DFT results

compound  space group  functional  result
Pt4Ba2GeSb3  P-4m2  SevenNet-l3i5 (machine-learned potential)  unit cell volume 242.3 Å³; number of formula units Z 1
Ag2CO3  C2/m  PET-MAD-S 1.6 (machine-learned potential)  volume of the conventional unit cell 305.3 Å³; number of formula units Z 4